Computed values

HSE12s predicts that tetragonal TaCo₃Al₂ [P4/mmm] has a computed band-gap energy of 0.0 eV.